Calculated properties

Crystal & Symmetry & Theory & Result \\
\hline
Ca$_{2}$CrHfO$_{6}$ & P2$_{1}$/c & HSE & maximum absolute local magnetic moment on Cr (atomic-sphere integration) 1.70 Bohr magnetons \\
Cs3Rb2VF9 & P-1 & HSE & maximum absolute local magnetic moment on V (atomic-sphere integration) 0.78 Bohr magnetons \\
Bi$_{7}$O$_{24}$SrTi$_{6}$ & P1 & HSE & maximum absolute local magnetic moment on O (atomic-sphere integration) 0.24 Bohr magnetons \\
F$_{6}$Fe$_{2}$Zn & P4$_{2}$/mnm & HSE & maximum absolute local magnetic moment on Fe (atomic-sphere integration) 3.47 Bohr magnetons \\